First-principles data

silver mercury tin selenide (Ag4Hg3Sn2Se9) (P1), (10-1) surface plane by HSE06, as a correction to r2SCAN+rVV10 → surface ionisation energy by HSE06 at the most stable face 5.57 eV, surface electron affinity by HSE06 4.71 eV